PBEsol predicts that PaPtGa (P-62m) has a cell volume V (9 atoms) of 172.9 Å³ and a volume per atom of 19.21 Å³.